Simulation summary

crystal & symmetry & theory & result \\
\hline
SnTiNi$_{2}$ & #123 & r²SCAN & cell volume V (4 atoms) 58.04 Å³ \\
FeNi4 & I4/m & r²SCAN & volume of the conventional unit cell 107.8 Å³; number of atoms in the cell 10; volume per atom 10.78 Å³ \\
BeMgSi$_{2}$As$_{4}$ & #82 & r²SCAN & unit-cell volume (Z = 2) 338.4 Å³; volume per atom 21.15 Å³ \\
GaHg$_{3}$Sr$_{4}$ & #25 & PET-OMat-S (machine-learned potential) & conventional cell volume (Z = 1) 270.3 Å³ \\
calcite-type scandium borate & #167 & GGA-PBEsol & volume of the unit cell (hexagonal axes, Z = 6) 298.0 Å³ \\
rubidium calcium hydride (RbCaH$_{3}$) & #221 & M06-SX & unit-cell volume (Z = 1) 95.08 Å³; volume per atom 19.02 Å³ \\
21R-silicon carbide & - & PET-MAD-S 1.6+D3(BJ) (machine-learned potential) & unit cell volume (hexagonal axes) 430.1 Å³; number of formula units Z 21; volume per atom 10.24 Å³ \\
Al$_{2}$Sc$_{5}$P$_{7}$ & #12 & GGA-PBEsol & volume of the conventional unit cell (Z = 2) 493.7 Å³; volume per atom 17.63 Å³ \\
V3SnC2 & P63/mmc & GGA-PBEsol & conventional cell volume (12 atoms) 139.0 Å³; volume per atom 11.59 Å³ \\
Ca$_{2}$Hg$_{2}$AsSb & #99 & PET-OMAD-S (machine-learned potential) & unit-cell volume 178.1 Å³; number of formula units Z 1 \\
FeNiPt6 & I4/mmm & MACE-MPA-0 (machine-learned potential) & cell volume V 235.9 Å³; number of formula units Z 2; volume per atom 14.74 Å³ \\
spinel V$_{2}$LiO$_{4}$ & - & r2SCAN+U & unit cell volume (Z = 8) 561.7 Å³ \\
Al$_{3}$Ga$_{2}$YN$_{6}$ & #156 & PET-OMAD-S (machine-learned potential) & cell volume 142.5 Å³; number of atoms in the cell 12; volume per atom 11.88 Å³ \\
WTa$_{2}$N$_{3}$ & #189 & MACE-MPA-0 (machine-learned potential) & unit cell volume 65.82 Å³; number of atoms in the cell 6; volume per atom 10.97 Å³ \\
Au$_{2}$AgPd & #123 & r²SCAN & unit cell volume (Z = 1) 66.92 Å³ \\
calcium metatantalate (CaTa$_{2}$O$_{6}$) & #62 & HSE06+D3 & volume of the unit cell 436.3 Å³; number of atoms in the cell 36; volume per atom 12.12 Å³ \\
Ag$_{2}$LaSrSb$_{2}$ & #164 & r²SCAN & unit cell volume 167.6 Å³; number of formula units Z 1; volume per atom 27.94 Å³ \\
TaIr3Al2 & P4/mmm & HSE & volume of the unit cell (6 atoms) 84.45 Å³; volume per atom 14.08 Å³ \\
AlLaLi$_{2}$O$_{4}$ & #121 & GGA-PBEsol & unit cell volume 177.3 Å³; number of formula units Z 2; volume per atom 11.08 Å³ \\
tellurium trioxide (TeO$_{3}$) & #167 & r²SCAN & unit-cell volume (hexagonal axes) 275.6 Å³; number of atoms in the cell 24; volume per atom 11.48 Å³ \\
Co3Al & Pm-3m & EAM (force field) & cell volume 49.64 Å³; number of formula units Z 1 \\
Sr$_{2}$TeI$_{2}$ & #166 & LDA & unit cell volume (hexagonal axes, Z = 3) 581.7 Å³ \\
W$_{2}$Sc$_{2}$C$_{3}$ & #12 & r²SCAN & volume of the conventional unit cell (14 atoms) 181.1 Å³ \\
strontium zirconate (SrZrO$_{3}$) & #99 & r²SCAN & unit cell volume 71.55 Å³; number of formula units Z 1; volume per atom 14.31 Å³ \\